{"compound": "Ga4 Mn3 Ni9", "space_group": "No. 123", "method": "PBEsol+DMFT at 600 K with a fixed double counting", "minimum of the magnetic-ion character at the VBM and at the CBM (DMFT, 0 if gapless or if the gap is set by a wide band) [%]": 0.00}
{"compound": "B1 C1 Fe1 Y1", "space_group": "No. 26", "system": "double counting: fixed, bands: r2scan, kelvin: 600", "method": "r²SCAN+DMFT at 600 K with a fixed double counting", "minimum of the magnetic-ion character at the VBM and at the CBM (DMFT, 0 if gapless or if the gap is set by a wide band) [%]": 0.00}
{"compound": "CrPdAl3", "space_group": "P3m1", "system": "double counting: fixed, kelvin: 600", "method": "PBEsol+DMFT at 600 K with a fixed double counting", "minimum of the magnetic-ion character at the VBM and at the CBM (DMFT, 0 if gapless or if the gap is set by a wide band) [%]": 0.00}
{"compound": "Fe3 Mn1 N4", "space_group": "No. 121", "system": "double counting: following, bands: r2scan, kelvin: 600", "method": "r²SCAN+DMFT at 600 K", "minimum of the magnetic-ion character at the VBM and at the CBM (DMFT, 0 if gapless or if the gap is set by a wide band) [%]": 0.00}
{"compound": "Ni2Pd3", "space_group": "P-3m1", "system": "u: 3.0, j: 0.4, double counting: fixed, bands: r2scan, kelvin: 600", "method": "r²SCAN+DMFT at 600 K with U = 3 eV, J = 0.4 eV and a fixed double counting", "minimum of the magnetic-ion character at the VBM and at the CBM (DMFT, 0 if gapless or if the gap is set by a wide band) [%]": 0.00}
{"compound": "Fe2Co3Sb", "space_group": "P-3m1", "system": "double counting: fixed, bands: pbesol, kelvin: 600", "method": "PBEsol+DMFT at 600 K with a fixed double counting", "minimum of the magnetic-ion character at the VBM and at the CBM (DMFT, 0 if gapless or if the gap is set by a wide band) [%]": 0.00, "DMFT lasting moment m averaged over the Fe sites [μ_B]": 2.62}
{"compound": "Cu3SnO5", "space_group": "Pna21", "system": "double counting: following, bands: r2scan, kelvin: 600", "method": "r²SCAN+DMFT at 600 K", "minimum of the magnetic-ion character at the VBM and at the CBM (DMFT, 0 if gapless or if the gap is set by a wide band) [%]": 48}
{"compound": "Ga1 Mn2 V1", "space_group": "No. 225", "system": "double counting: fixed, bands: pbesol, kelvin: 600", "method": "PBEsol+DMFT at 600 K with a fixed double counting", "minimum of the magnetic-ion character at the VBM and at the CBM (DMFT, 0 if gapless or if the gap is set by a wide band) [%]": 0.00}
{"compound": "Cu2 O3 Sr1", "space_group": "No. 65", "method": "PBEsol+DMFT at 600 K", "minimum of the magnetic-ion character at the VBM and at the CBM (DMFT, 0 if gapless or if the gap is set by a wide band) [%]": 62}
{"compound": "As1 Ru1 V1", "space_group": "No. 62", "system": "double counting: fixed, bands: pbesol, kelvin: 600", "method": "PBEsol+DMFT at 600 K with a fixed double counting", "minimum of the magnetic-ion character at the VBM and at the CBM (DMFT, 0 if gapless or if the gap is set by a wide band) [%]": 0.00}
{"compound": "Cu1 Fe1 Mn1 O4", "space_group": "No. 91", "system": "double counting: following, kelvin: 600", "method": "r²SCAN+DMFT at 600 K", "minimum of the magnetic-ion character at the VBM and at the CBM (DMFT, 0 if gapless or if the gap is set by a wide band) [%]": 52}
{"compound": "KMn3S6", "space_group": "P-3m1", "method": "r²SCAN+DMFT at 600 K with a fixed double counting", "minimum of the magnetic-ion character at the VBM and at the CBM (DMFT, 0 if gapless or if the gap is set by a wide band) [%]": 0.00}
{"compound": "Sc3HfFePd3Sb4", "space_group": "R3m", "system": "double counting: fixed, bands: pbesol, kelvin: 600", "method": "PBEsol+DMFT at 600 K with a fixed double counting", "minimum of the magnetic-ion character at the VBM and at the CBM (DMFT, 0 if gapless or if the gap is set by a wide band) [%]": 0.00}
{"compound": "CsCl-type MnNi", "system": "double counting: fixed, kelvin: 600", "method": "r²SCAN+DMFT at 600 K with a fixed double counting", "minimum of the magnetic-ion character at the VBM and at the CBM (DMFT, 0 if gapless or if the gap is set by a wide band) [%]": 0.00}
{"compound": "Ta1 Te4 Ti1", "space_group": "No. 164", "system": "double counting: fixed, bands: r2scan, kelvin: 600", "method": "r²SCAN+DMFT at 600 K with a fixed double counting", "minimum of the magnetic-ion character at the VBM and at the CBM (DMFT, 0 if gapless or if the gap is set by a wide band) [%]": 0.00}
{"compound": "Co1 Cu1 Ga1 Pd5 S2", "space_group": "No. 21", "system": "double counting: fixed, bands: pbesol, kelvin: 600", "method": "PBEsol+DMFT at 600 K with a fixed double counting", "minimum of the magnetic-ion character at the VBM and at the CBM (DMFT, 0 if gapless or if the gap is set by a wide band) [%]": 0.00}
{"compound": "Er3Co2Ge4", "space_group": "C2/m", "method": "r²SCAN+DMFT at 600 K with a fixed double counting", "remark": "4f levels left out", "minimum of the magnetic-ion character at the VBM and at the CBM (DMFT, 0 if gapless or if the gap is set by a wide band) [%]": 0.00}
{"compound": "Pd2Te", "space_group": "Pnma", "method": "PBEsol+DMFT at 600 K with a fixed double counting", "minimum of the magnetic-ion character at the VBM and at the CBM (DMFT, 0 if gapless or if the gap is set by a wide band) [%]": 0.00}
{"compound": "NiPd5In2", "space_group": "P4/mmm", "system": "double counting: following, kelvin: 600", "method": "PBEsol+DMFT at 600 K", "minimum of the magnetic-ion character at the VBM and at the CBM (DMFT, 0 if gapless or if the gap is set by a wide band) [%]": 0.00}
{"compound": "FeB-type MnB", "space_group": "Pnma", "system": "double counting: fixed, bands: r2scan, kelvin: 600", "method": "r²SCAN+DMFT at 600 K with a fixed double counting", "minimum of the magnetic-ion character at the VBM and at the CBM (DMFT, 0 if gapless or if the gap is set by a wide band) [%]": 0.00}
{"compound": "barium monoferrite", "space_group": "No. 36", "system": "double counting: following, kelvin: 600", "method": "r²SCAN+DMFT at 600 K", "minimum of the magnetic-ion character at the VBM and at the CBM (DMFT, 0 if gapless or if the gap is set by a wide band) [%]": 44}
{"compound": "Ba1 O16 V8", "space_group": "No. 2", "method": "PBEsol+DMFT at 600 K", "minimum of the magnetic-ion character at the VBM and at the CBM (DMFT, 0 if gapless or if the gap is set by a wide band) [%]": 77}
{"compound": "As1 C1 Cr2", "space_group": "No. 166", "system": "double counting: fixed, bands: r2scan, kelvin: 600", "method": "r²SCAN+DMFT at 600 K with a fixed double counting", "minimum of the magnetic-ion character at the VBM and at the CBM (DMFT, 0 if gapless or if the gap is set by a wide band) [%]": 0.00}
{"compound": "Sr5FeMo4O15", "space_group": "C2/m", "method": "PBEsol+DMFT at 600 K", "minimum of the magnetic-ion character at the VBM and at the CBM (DMFT, 0 if gapless or if the gap is set by a wide band) [%]": 0.00}
{"compound": "Co4 Ni4 Pd1", "space_group": "No. 63", "method": "r²SCAN+DMFT at 600 K with a fixed double counting", "minimum of the magnetic-ion character at the VBM and at the CBM (DMFT, 0 if gapless or if the gap is set by a wide band) [%]": 0.00}
{"compound": "nickel tungstate", "space_group": "No. 13", "method": "r²SCAN+DMFT at 600 K", "minimum of the magnetic-ion character at the VBM and at the CBM (DMFT, 0 if gapless or if the gap is set by a wide band) [%]": 7}
{"compound": "Fe9Co2", "space_group": "C2/m", "system": "u: 6.6, double counting: fixed, bands: pbesol, kelvin: 600", "method": "PBEsol+DMFT at 600 K with U = 6.6 eV and a fixed double counting", "minimum of the magnetic-ion character at the VBM and at the CBM (DMFT, 0 if gapless or if the gap is set by a wide band) [%]": 0.00}
{"compound": "niobium arsenide", "space_group": "No. 109", "method": "r²SCAN+DMFT at 600 K with a fixed double counting", "minimum of the magnetic-ion character at the VBM and at the CBM (DMFT, 0 if gapless or if the gap is set by a wide band) [%]": 0.00}
{"compound": "Gd2 Mo2 O7", "space_group": "No. 227", "system": "u: 3.8, j: 0.0, double counting: following, bands: r2scan, kelvin: 600", "method": "r²SCAN+DMFT at 600 K with U = 3.8 eV and J = 0 eV", "minimum of the magnetic-ion character at the VBM and at the CBM (DMFT, 0 if gapless or if the gap is set by a wide band) [%]": 0.00}
{"compound": "Co4Pt", "space_group": "I4/m", "system": "j: 1.26, double counting: fixed, bands: r2scan, kelvin: 600", "method": "r²SCAN+DMFT at 600 K with J = 1.26 eV and a fixed double counting", "minimum of the magnetic-ion character at the VBM and at the CBM (DMFT, 0 if gapless or if the gap is set by a wide band) [%]": 0.00}
{"compound": "Al1 O6 Ru2", "space_group": "No. 136", "system": "j: 0.2, double counting: following, bands: r2scan, kelvin: 600", "method": "r²SCAN+DMFT at 600 K with J = 0.2 eV", "minimum of the magnetic-ion character at the VBM and at the CBM (DMFT, 0 if gapless or if the gap is set by a wide band) [%]": 0.00}
{"compound": "NiFe2S3", "space_group": "R-3c", "system": "double counting: fixed, bands: r2scan, kelvin: 600", "method": "r²SCAN+DMFT at 600 K with a fixed double counting", "minimum of the magnetic-ion character at the VBM and at the CBM (DMFT, 0 if gapless or if the gap is set by a wide band) [%]": 0.00, "DMFT lasting moment m averaged over the Fe sites [μ_B]": 0.88}